| Formula | Symmetry | Case | Theory | Remark | Result | measured |
|---|---|---|---|---|---|---|
| C20H16Cl4Cu4P4 | P-1 | - | r2SCAN+D3(BJ) | - | lowest optical phonon at the zone centre (negative if imaginary) 33.90 cm⁻¹ | - |
| LaCo2PbSi | I4mm | - | PBEsol | - | lowest optical phonon at the zone centre (negative if imaginary) 108.5 cm⁻¹ | - |
| β-Sn | I41/amd | - | PET-OMat-S (machine-learned potential) | - | lowest optical phonon at the zone centre (negative if imaginary) 59.23 cm⁻¹ | - |
| CoPt3O6 | Cmmm | at 4 GPa | HSE06 | not the ground state | lowest optical phonon at the zone centre (negative if imaginary) 111.8 cm⁻¹ | - |
| bct Si | I4/mmm | at 4 GPa | r2SCAN | - | lowest optical phonon at the zone centre (negative if imaginary) 145.7 cm⁻¹ | - |
| zinc-blende AlN | - | -0.75% [111] uniaxial strain | r2SCAN | - | lowest optical phonon at the zone centre (negative if imaginary) 671.0 cm⁻¹; mean lattice thermal conductivity at 300 K 318.6 W/(m K); lattice thermal conductivity across the c axis at 300 K 315.8 W/(m K); lattice thermal conductivity along the c axis at 300 K 324.4 W/(m K); mean lattice thermal conductivity at 300 K with a single isotope of each element 319.2 W/(m K) | unstrained AlN (2H, P63mc): thermal conductivity 2.85 W/(cm K); unstrained AlN (P63mc): thermal conductivity 170 W/(m K) (manufacturer's data), thermal conductivity 170 W/(m K) (packaging material) |
| L12 Mn3Pt | - | +1.2% [110] uniaxial strain | HSE06 | - | lowest optical phonon at the zone centre (negative if imaginary) 112.2 cm⁻¹ | - |
| Zn3Al | C2/m | (010) plane strained biaxially by +2% | HSE06 | - | lowest optical phonon at the zone centre (negative if imaginary) 76.18 cm⁻¹ | - |